Calculations on Rh₃Zn₂Sb in P3̄m1 (ε_[112̄0] = +2%, uniaxial) with PBEsol yield a volume of 14.4 Å³ per atom. Calculations on CaVO3F in P21/m with r2SCAN yield a volume of 14.1 Å³ per atom.